DFT results

When murchisite (Cr5S6) is calculated with r2SCAN, the maximum ρλ over the transport axes is 38.7 ×10⁻¹⁶ Ω m² and the current spin polarisation P is -6 %.

We ran r2SCAN on Co3Ta2Zn2 (R-3m, #166) and found that its maximum ρλ over the transport axes is 33.3 ×10⁻¹⁶ Ω m².

When Cu2In2Pd3 (C2/m, #12) is calculated with r2SCAN, the maximum ρλ over the transport axes is 11.3 ×10⁻¹⁶ Ω m².

We ran r2SCAN on Ga2RhSc8 (C2/m, #12) and found that its maximum ρλ over the transport axes is 98.3 ×10⁻¹⁶ Ω m².

We ran r2SCAN on V4Rh4Pt5 (I4/m) and found that its maximum ρλ over the transport axes is 22.0 ×10⁻¹⁶ Ω m².

We ran r2SCAN on Au4GeInSb2 (Fmmm, #69) and found that its maximum ρλ over the transport axes is 9.17 ×10⁻¹⁶ Ω m².

We ran r2SCAN on GeHf2Sb3 (P-4m2, #115) and found that its maximum ρλ over the transport axes is 56.1 ×10⁻¹⁶ Ω m².

When Co2P (Pm) is calculated with r2SCAN, the maximum ρλ over the transport axes is 189 ×10⁻¹⁶ Ω m².